| crystal | space group | method | remark | total magnetic moment [μB/formula unit] |
|---|---|---|---|---|
| CoCu2Al3 | P3m1 | vdW-DF-cx | another spin order may be lower | 0.50 |
| Al7Ca5Cu16La | P4/mmm | r²SCAN | the magnetic order is undecided | 0.41 |
| Ba2CoN2Zn | Pmmm | r²SCAN | - | 0.00 |
| uranium monoxide | Fm-3m | r2SCAN0 | - | 2.31 |